With r2SCAN, we obtain for Ti3CrC4 (Cmmm) (remark: the magnetic order is undecided) a net magnetization of 0.22 Bohr magnetons per atom.